We ran DFT (r2SCAN) on hexagonal Fe₆Ge₂B (space group No. 189) and found that its mean Bader effective charge Q_B of Fe is 0.28 e, its mean Bader effective charge Q_B of Ge is -0.46 e and its mean Bader effective charge Q_B of B is -0.76 e.

We ran DFT (r2SCAN) on Sc3Ru3Sn2Si (space group P-62m) and found that its mean Bader effective charge Q_B of Sc is 1.54 e, its mean Bader effective charge Q_B of Ru is -0.98 e, its mean Bader effective charge Q_B of Sn is -0.99 e and its mean Bader effective charge Q_B of Si is 0.28 e.

We ran DFT (r2SCAN) on trigonal barium bismuth niobium oxide (BaBiNbO₆) (space group No. 163) and found that its mean Bader effective charge Q_B of Ba is 1.71 e, its mean Bader effective charge Q_B of Bi is 2.61 e, its mean Bader effective charge Q_B of Nb is 2.86 e and its mean Bader effective charge Q_B of O is -1.20 e.

We ran DFT (r2SCAN) on Rb2ThRe2N6 (space group C2/m) and found that its mean Bader effective charge Q_B of Rb is 0.84 e, its mean Bader effective charge Q_B of Th is 2.67 e, its mean Bader effective charge Q_B of Re is 1.80 e and its mean Bader effective charge Q_B of N is -1.32 e.